Simulation summary

| Crystal | Symmetry | Method | Result |
|---|---|---|---|
| C22H32S4 | P-1 | r2SCAN+rVV10 | elastic stiffness constant C11 18.3 GPa; elastic stiffness constant C12 4.6 GPa; elastic stiffness constant C13 18.7 GPa; elastic stiffness constant C22 21.8 GPa; elastic stiffness constant C23 4.9 GPa; elastic stiffness constant C33 28.2 GPa |
| Eu2W3O12 | C2/c | r2SCAN meta-GGA | elastic stiffness constant C46 3.3 GPa |
| triclinic Na2NiSi4O10 | P-1 | r2SCAN+U | elastic stiffness constant C24 -8.0 GPa; elastic stiffness constant C25 -7.7 GPa; elastic stiffness constant C26 -6.9 GPa; elastic stiffness constant C34 -3.8 GPa; elastic stiffness constant C35 -15.6 GPa; elastic stiffness constant C36 -6.9 GPa |
| ilmenite NaSbO3 | - | r2SCAN meta-GGA | elastic stiffness constant C15 5.2 GPa |
| orthorhombic scandium zinc germanide ScZn2Ge2 | Cmcm | r2SCAN meta-GGA | elastic stiffness constant C44 63.7 GPa; elastic stiffness constant C55 65.6 GPa; elastic stiffness constant C66 66.5 GPa |
| monoclinic strontium chromium titanium oxide Sr3Cr2TiO9 | C2 | r2SCAN+U | elastic stiffness constant C11 354 GPa; elastic stiffness constant C12 107 GPa; elastic stiffness constant C13 103 GPa; elastic stiffness constant C22 345 GPa; elastic stiffness constant C23 102 GPa; elastic stiffness constant C33 354 GPa |
| orthorhombic zinc scandium indium sulfide ZnScInS4 | Imma | r2SCAN meta-GGA | elastic stiffness constant C11 132 GPa; elastic stiffness constant C12 42.5 GPa; elastic stiffness constant C13 60.3 GPa; elastic stiffness constant C22 139 GPa; elastic stiffness constant C23 66.8 GPa; elastic stiffness constant C33 110 GPa |
| triclinic C12H16NiO2S8 | P-1 | r2SCAN+rVV10 | elastic stiffness constant C24 -6.5 GPa; elastic stiffness constant C25 4.4 GPa; elastic stiffness constant C26 -4.5 GPa; elastic stiffness constant C34 -2.5 GPa; elastic stiffness constant C35 -1.3 GPa; elastic stiffness constant C36 -1.5 GPa |
| tetragonal vanadium silicide V5Si3 | I4/mcm | r2SCAN meta-GGA | elastic stiffness constant C11 431 GPa; elastic stiffness constant C12 112 GPa; elastic stiffness constant C13 103 GPa; elastic stiffness constant C33 381 GPa; elastic stiffness constant C44 109 GPa; elastic stiffness constant C66 134 GPa |
| monoclinic C8H12N2O2 | P2_1/c | r2SCAN+rVV10 | elastic stiffness constant C11 19.3 GPa; elastic stiffness constant C12 7.9 GPa; elastic stiffness constant C13 8.1 GPa; elastic stiffness constant C22 22.2 GPa; elastic stiffness constant C23 19.1 GPa; elastic stiffness constant C33 24.8 GPa |
| Sc6GaSb2 | P-62m | r2SCAN meta-GGA | elastic stiffness constant C11 136 GPa; elastic stiffness constant C12 53.9 GPa; elastic stiffness constant C13 46.2 GPa; elastic stiffness constant C33 120 GPa; elastic stiffness constant C44 47.8 GPa |
| monoclinic Ag2TiTe3O12 | C2/m | r2SCAN meta-GGA | elastic stiffness constant C46 17.0 GPa |